Calculated properties

## HfZr3N4 [I4/mmm, no. 139]
GGA-PBEsol results
volume of the unit cell: 187.1 Å³
number of formula units Z: 2